r2SCAN with HSE06 band edges gives Cl on O's site in YVO4 in I41/amd (in the growth that favours it most) (remark: further charges may be stable) a formation energy for E_F in the middle of the band gap of 1.06 eV.